Simulation summary

At the r²SCAN+U level, Ba2MnNbO6 in C2/c shows a root-mean-square displacement of Ba along one axis at 298 K of 0.074 angstrom, a root-mean-square displacement of Mn along one axis at 298 K of 0.061 angstrom, a root-mean-square displacement of Nb along one axis at 298 K of 0.056 angstrom and a root-mean-square displacement of O along one axis at 298 K of 0.081 angstrom.
According to r²SCAN+U, β-manganese(IV) oxide has a root-mean-square displacement of Mn along one axis at 298 K of 0.048 angstrom and a root-mean-square displacement of O along one axis at 298 K of 0.065 angstrom.
At the r²SCAN+U level, MgV4O10 in No. 2 shows a root-mean-square displacement of Mg along one axis at 298 K of 0.082 angstrom, a root-mean-square displacement of V along one axis at 298 K of 0.068 angstrom and a root-mean-square displacement of O along one axis at 298 K of 0.088 angstrom.
According to DFT-r2SCAN, Zn4B6O12S in No. 217 has a root-mean-square displacement of Zn along one axis at 298 K of 0.072 angstrom, a root-mean-square displacement of B along one axis at 298 K of 0.061 angstrom, a root-mean-square displacement of O along one axis at 298 K of 0.067 angstrom and a root-mean-square displacement of S along one axis at 298 K of 0.073 angstrom.
At the DFT-r2SCAN level, KNaS2O7 in P-1 shows a root-mean-square displacement of K along one axis at 298 K of 0.163 angstrom, a root-mean-square displacement of Na along one axis at 298 K of 0.162 angstrom, a root-mean-square displacement of S along one axis at 298 K of 0.121 angstrom and a root-mean-square displacement of O along one axis at 298 K of 0.153 angstrom.
At the DFT-r2SCAN level, CaPdPt2O6 in Cmmm shows a root-mean-square displacement of Ca along one axis at 298 K of 0.080 angstrom, a root-mean-square displacement of Pd along one axis at 298 K of 0.058 angstrom, a root-mean-square displacement of Pt along one axis at 298 K of 0.051 angstrom and a root-mean-square displacement of O along one axis at 298 K of 0.069 angstrom.
According to r²SCAN+rVV10, BaCaS2 in R-3m has a root-mean-square displacement of Ba along one axis at 298 K of 0.094 angstrom, a root-mean-square displacement of Ca along one axis at 298 K of 0.097 angstrom and a root-mean-square displacement of S along one axis at 298 K of 0.096 angstrom.
At the DFT-r2SCAN level, Li3Zn2SbO6 in No. 12 shows a root-mean-square displacement of Li along one axis at 298 K of 0.150 angstrom, a root-mean-square displacement of Zn along one axis at 298 K of 0.082 angstrom, a root-mean-square displacement of Sb along one axis at 298 K of 0.062 angstrom and a root-mean-square displacement of O along one axis at 298 K of 0.080 angstrom.